First-principles data

[r²SCAN] V₂PdN [Pmmn]: largest sphere-integrated spin magnetic moment = 0.82 μB
[r²SCAN+rVV10] FrInBi₂ [C2/c]: In 5s partial density of states at the Fermi level per eV per In atom = 0.003, In 5p partial density of states at the Fermi level per eV per In atom = 0.019, Bi 6s partial density of states at the Fermi level per eV per Bi atom = 0.002, Bi 6p partial density of states at the Fermi level per eV per Bi atom = 0.068